We ran r2SCAN shifted to the HSE06 gap on SnTi$_{2}$CaO$_{6}$ in Amm2 and found that its absorption threshold for vertical transitions at α = 1 μm⁻¹ is 3.16 eV, its computed energy difference ΔE (absorption onset minus band gap) is 0.28 eV, its absorption threshold for vertical transitions at α = 10 μm⁻¹ is 3.92 eV, its coefficient of direct absorption for 589 nm light is 0.00 per μm and its maximum theoretical PV efficiency for a 0.5-micrometer-thick absorber (direct absorption only) is 3.4 %.
We ran r²SCAN on AgAu3Si in Amm2 and found that its absorption cross section per unit volume of a small sphere in water from 400 to 700 nm is 19 μm²/μm³ and its absorption cross section per unit volume of a small sphere in water from 700 to 1350 nm is 3.6 μm²/μm³.
We ran r²SCAN on Sr2Pt6GeSi in C2/m and found that its per-atom electron population of the occupied Pt(5d) states is 9.2, its occupied Pt 5d band center relative to the Fermi level is -3.20 eV, its per-atom electron population of the occupied Ge(4s) states is 1.4, its occupied Ge 4s band center relative to the Fermi level is -9.70 eV, its per-atom electron population of the occupied Ge(4p) states is 3.0 and its occupied Ge 4p band center relative to the Fermi level is -4.03 eV.
When pre-perovskite PbTiO3 in I4/m is calculated with r²SCAN, the electronic band gap at the r2SCAN level without SOC is 2.64 eV.
When Zn$_{2}$AuAg$_{2}$ in C2/m is calculated with r²SCAN, the electronic density of states N(E$_{F}$) with SO coupling is 0.24 per eV per atom.
When AuAgK$_{2}$H$_{6}$ in I4/mmm is calculated with r²SCAN, the electron density-of-states effective mass is 4.0 m₀, the CB effective density of states at 300 K is 2e+20 per cm³, the CB1–CB2 separation is 1.18 eV, the m$_{h}$* is 0.31 m₀, the m*$_{DOS}$,h is 0.87 m₀ and the effective valence band density of states (300 K) is 2e+19 per cm³.
When the barium lanthanum nickel sulfide BaLaNiS3 in Cmcm, orthorhombic is calculated with r2SCAN+rVV10, the m*$_{h}$,a is 1.1 m₀, the hole effective mass along the c axis is 3.2 m₀ and the b-axis hole effective mass is 12 m₀.
When Br vacancy in CuAlBr4 in P-42c (in equilibrium with the phases into which the crystal would decompose) is calculated with r2SCAN+rVV10 with HSE06 band edges (remark: further charges may be stable), the formation energy ΔE$_{f}$ with the Fermi level at the center of the bandgap is 2.36 eV.
We ran r2SCAN+rVV10 on rock-salt EuS in Fm-3m and found that its ε$_{2}$ at 0.5 eV excluding the intraband (Drude) term is 11, its ε$_{2}$ at 0.75 eV excluding the intraband (Drude) term is 16, its ε$_{2}$ at 1 eV excluding the intraband (Drude) term is 9.9, its ε$_{2}$ at 1.25 eV excluding the intraband (Drude) term is 6.3, its ε$_{2}$ at 1.5 eV excluding the intraband (Drude) term is 4.6 and its ε$_{2}$ at 2 eV excluding the intraband (Drude) term is 2.5.
When ZrSe$_{2}$ in R$\bar{3}$m is calculated with HSE06+D3(BJ), the computed electronic band gap is 0.57 eV. In experiments on ZrSe2 (P-3m1), the band gap is 1.2 eV.
We ran r2SCAN+SOC on holes in HgCdS2 in Pna21 (remark: The undoped crystal's own electrons and holes change the coefficient by 10 μV/K or more up to 10¹⁹ per cm³ at 900 K, and the second set's often at heavier doping and lower temperature too. Those values hang on the gap, and on giving electrons and holes the same relaxation time. r2SCAN usually makes a gap too narrow. HSE06 gives these bands a gap of 1.33 eV) and found that its (S²σ/τ)_max at T = 300 K subject to abs(S) ≥ 100 μV/K is 9.7 ×10¹⁰ W/(m K² s).
When C14H14B2N2O12Pt in P-1 (at 4.5 GPa) is calculated with r²SCAN, the computed minimum vertical band gap is 1.482 eV.
We ran r2SCAN+rVV10 on a TiO$_{2}$(110) (P4$_{2}$/mnm)/BPO$_{4}$(100) stack and found that its work of separation per unit area is 0.957 J m⁻², its shortest nearest-neighbour distance across the interface is 1.43 Å and its interface dipole potential is -1.10 eV.
We ran r²SCAN on In$_{3}$ScO$_{6}$ in R$\bar{3}$ and found that its formation energy per atom is -2.32 eV atom⁻¹.
We ran r²SCAN on AgMnLa$_{2}$As$_{2}$O$_{2}$ in P$\bar{4}$m2 and found that its electronic DOS at the Fermi energy is 0.26 per eV per atom.
When Ba3Ca2Au4Zn2 in P-3m1 is calculated with r²SCAN, the unscreened plasma frequency is 3.04 eV, the √⟨v_F²⟩ is 4.56 ×10⁵ m/s, the interconnect figure of merit ρλ is 26.7 ×10⁻¹⁶ Ω m², the ω$_{p}$,min is 2.54 eV, the maximum plasma frequency is 3.26 eV and the resistivity × MFP along the best axis is 24.4 ×10⁻¹⁶ Ω m².